First-principles data

## Ti4CoCu (P4/mmm)
DFT-r2SCAN results
average Bader charge of Ti: 0.66 e
average Bader charge of Co: -1.47 e
average Bader charge of Cu: -1.15 e